DD-r2SCANH with spin-orbit coupling predicts that LiNbWO6 (R3) has a lowest direct band-to-band transition energy minus band gap in DD-r2SCANH of 0.03 eV.